| Compound | Space group | Case | Functional | Average volume per atom [A^3/atom] |
|---|---|---|---|---|
| spinel zinc gallium oxide | Fd-3m | - | rVV10 | 11 |
| Mg₂WN₃ | C2/c | - | r²SCAN | 12 |
| ordered Mg₀.₂₅Zn₀.₇₅O | R-3m | 2 GPa | DFT-LDA | 9 |
| Ti₂Mo₅ | C2/m | - | EAM (force field) | 16 |
| Zn₆S₅Se | C222 | - | PET-OMat-S+D3(BJ) (machine-learned potential) | 20 |
| YNi3Rh2 | Cmmm | - | r²SCAN | 15 |
| Sr₂SbI | R-3m | - | r2SCAN+rVV10 | 39 |
| ScZnIn2 | P4/mmm | - | r²SCAN | 20 |